the Ti-Au-Ga compound Ti2AuGa2 (space group P4/mbm) was studied in DFT-r2SCAN, where its energy above hull equals 31 meV/atom, its cohesive energy equals 4.17 eV/atom, its states at Fermi level equals 0.40 per eV per atom, its unenhanced Sommerfeld coefficient equals 4.70 mJ/(mol K²), its density equals 8.81 g/cm³ and its formation energy with spin-orbit coupling equals -0.492 eV/atom.

Within DFT-r2SCAN, Co4Ni8Rh (space group C2/m) is found to have an energy above hull of 24 meV/atom, a cohesive energy of 4.73 eV/atom, a states at Fermi level of 0.86 per eV per atom, an unenhanced Sommerfeld coefficient of 26.3 mJ/(mol K²) and a density of 9.46 g/cm³.

LaFe12 (space group I4/mmm) was studied in DFT-r2SCAN, where its energy above hull equals 84 meV/atom, its cohesive energy equals 4.53 eV/atom, its states at Fermi level equals 0.65 per eV per atom, its unenhanced Sommerfeld coefficient equals 20.0 mJ/(mol K²) and its density equals 7.56 g/cm³.

Within DFT-r2SCAN, the Cr-Pt compound CrPt7 (space group Fm-3m) is found to have an energy above hull of 23 meV/atom, a cohesive energy of 5.57 eV/atom, a states at Fermi level of 1.49 per eV per atom, an unenhanced Sommerfeld coefficient of 28.16 mJ/(mol K²), a density of 19.45 g/cm³ and a formation energy with spin-orbit coupling of -0.162 eV/atom.

lanthanum platinum germanide (La3Pt2Ge3) (space group Cmcm) was studied in DFT-r2SCAN, where its energy above hull equals 0.0 meV/atom, its cohesive energy equals 5.50 eV/atom, its states at Fermi level equals 0.29 per eV per atom, its unenhanced Sommerfeld coefficient equals 5.52 mJ/(mol K²), its density equals 8.85 g/cm³ and its formation energy with spin-orbit coupling equals -1.137 eV/atom.

the Ba-Pt-Sn compound Ba3Pt2Sn4 (space group C2/m) was studied in DFT-r2SCAN, where its energy above hull equals 45 meV/atom, its cohesive energy equals 4.22 eV/atom, its states at Fermi level equals 0.56 per eV per atom, its unenhanced Sommerfeld coefficient equals 11.88 mJ/(mol K²), its density equals 7.62 g/cm³ and its formation energy with spin-orbit coupling equals -0.815 eV/atom.

Within DFT-r2SCAN, the Ti-Co-Au compound TiCo4Au (space group F-43m) is found to have an energy above hull of 55 meV/atom, a cohesive energy of 4.64 eV/atom, a states at Fermi level of 1.02 per eV per atom, an unenhanced Sommerfeld coefficient of 14.46 mJ/(mol K²), a density of 10.47 g/cm³ and a formation energy with spin-orbit coupling of -0.146 eV/atom.

Within DFT-r2SCAN, the Ta-Fe-In compound Ta6FeIn (space group Pm-3) is found to have an energy above hull of 96 meV/atom, a cohesive energy of 6.78 eV/atom, a states at Fermi level of 0.86 per eV per atom, an unenhanced Sommerfeld coefficient of 16.32 mJ/(mol K²), a density of 14.84 g/cm³ and a formation energy with spin-orbit coupling of 0.064 eV/atom.

zirconium titanium nitride (ZrTi4N) (space group C2/c) was studied in DFT-r2SCAN, where its energy above hull equals 54 meV/atom, its cohesive energy equals 5.55 eV/atom, its states at Fermi level equals 0.60 per eV per atom, its unenhanced Sommerfeld coefficient equals 8.46 mJ/(mol K²) and its density equals 5.14 g/cm³.

the Zr-Co-In compound ZrCoIn (space group P-62m) was studied in DFT-r2SCAN, where its energy above hull equals 60 meV/atom, its cohesive energy equals 4.58 eV/atom, its states at Fermi level equals 0.67 per eV per atom, its unenhanced Sommerfeld coefficient equals 4.74 mJ/(mol K²) and its density equals 8.27 g/cm³.

Within DFT-r2SCAN, vanadium molybdenum boride (V2MoB6) (space group P6/mmm) is found to have an energy above hull of 64 meV/atom, a cohesive energy of 6.39 eV/atom, a states at Fermi level of 0.36 per eV per atom, an unenhanced Sommerfeld coefficient of 7.65 mJ/(mol K²) and a density of 5.98 g/cm³.

the Mo-Mn-Co compound MoMn2Co (space group Fm-3m) was studied in DFT-r2SCAN, where its energy above hull equals 181 meV/atom, its cohesive energy equals 4.19 eV/atom, its states at Fermi level equals 0.42 per eV per atom, its unenhanced Sommerfeld coefficient equals 3.96 mJ/(mol K²) and its density equals 8.62 g/cm³.

Within DFT-r2SCAN, Ba5Au4 (space group P21/c) is found to have an energy above hull of 2 meV/atom, a cohesive energy of 3.37 eV/atom, a states at Fermi level of 0.68 per eV per atom, an unenhanced Sommerfeld coefficient of 14.49 mJ/(mol K²), a density of 7.54 g/cm³ and a formation energy with spin-orbit coupling of -0.712 eV/atom.

the Sr-Pt-Zn-Ga compound Sr2Pt3Zn4Ga (space group P-4m2) was studied in DFT-r2SCAN, where its energy above hull equals 61 meV/atom, its cohesive energy equals 3.59 eV/atom, its states at Fermi level equals 0.41 per eV per atom, its unenhanced Sommerfeld coefficient equals 9.6 mJ/(mol K²), its density equals 9.24 g/cm³ and its formation energy with spin-orbit coupling equals -0.631 eV/atom.

Within DFT-r2SCAN, the Ta-Fe-Ni compound TaFe2Ni (space group P4/mmm) is found to have an energy above hull of 122 meV/atom, a cohesive energy of 5.52 eV/atom, a states at Fermi level of 0.47 per eV per atom, an unenhanced Sommerfeld coefficient of 4.48 mJ/(mol K²), a density of 11.72 g/cm³ and a formation energy with spin-orbit coupling of -0.039 eV/atom.

the Pd-Ag-Au compound Pd3Ag2Au3 (space group Immm) was studied in DFT-r2SCAN, where its energy above hull equals 0.0 meV/atom, its cohesive energy equals 3.66 eV/atom, its states at Fermi level equals 0.22 per eV per atom, its unenhanced Sommerfeld coefficient equals 4.24 mJ/(mol K²), its density equals 14.26 g/cm³ and its formation energy with spin-orbit coupling equals -0.126 eV/atom.